With r²SCAN with HSE06 band edges, we obtain for a phosphorus dopant on a nitrogen site in β-Ge3N4 (site 6h at 0.33 0.3 0.25, in equilibrium with the phases into which the crystal would decompose) a defect formation energy of the +2 charge state for E_F at the valence band edge of 2.54 eV, a defect formation energy of the +1 charge state for E_F at the valence band edge of 2.56 eV and a defect formation energy of the 0 charge state for E_F at the valence band edge of 3.60 eV.